Simulation summary

compound	symmetry	system	measured	theory	result
TlLi2Sb	#225	-	-	r²SCAN	occupied Sb 5p band center relative to the valence band maximum -2.00 eV
La2MgZnS5	Cmc21	at 300 K	-	r²SCAN	lattice thermal conductivity 2.4 W/(m·K); isotopically pure lattice thermal conductivity 2.4 W/(m·K); κ_lat (grain size 100 nm) 1.7 W/(m·K); phonon thermal diffusivity Dph 1.4 mm²/s; CV 1.78 MJ/(m³ K); heat-capacity-weighted anharmonic phonon linewidth as a percentage of frequency 2.7
As0.467Sb1.533Te3	R-3m	random alloy	-	r2SCAN+rVV10	volume 31.9 A^3/atom
MnFeSi	Pnma	-	-	r²SCAN	bulk modulus B 169 GPa
Pd5Pt2Co3	#123	-	-	GGA-PBEsol	volume 13.5 A^3/atom
GdOF (gadolinium oxyfluoride)	#166	-	GdOF (phase not stated): density = 7.67 g/cm³	r²SCAN	E_hull 0.0 meV/atom; cohesive energy 6.69 eV per atom; ρ_calc 7.70 g/cc
FeTlRb2F6	#14	-	-	r2SCAN+U	net spin moment 0.00 μB per atom
C12H14CoLiN10O2	#15	-	-	r2SCAN+rVV10	bulk modulus B 18 GPa
Ca3CdF8	Pm-3m	-	-	HISS+SOC	volume 13.4 A^3/atom
Sn2SiO4	#3	-	-	r2SCAN+rVV10	ρ_calc 4.61 g/cc; ΔE vs. competing phases 177 meV/atom; cohesive energy 5.28 eV per atom
Ca3PN	Pm-3m	electrons	-	HSE06 + SOC	absolute Seebeck coefficient S(T = 300 K) at doping level N = 1e+18 cm⁻³ -437 μV/K; absolute Seebeck coefficient S(T = 300 K) at doping level N = 1e+19 cm⁻³ -244 μV/K; absolute Seebeck coefficient S(T = 300 K) at doping level N = 1e+20 cm⁻³ -88 μV/K; absolute Seebeck coefficient S(T = 300 K) at doping level N = 1e+21 cm⁻³ -24 μV/K
GaCdSbS	#160	+3% (11-20) biaxial strain	-	SevenNet-l3i5+D3(BJ) (machine-learned potential)	strain energy per atom 10.57 meV/atom; mean in-plane stress σ∥ (positive = tensile) 2.101 GPa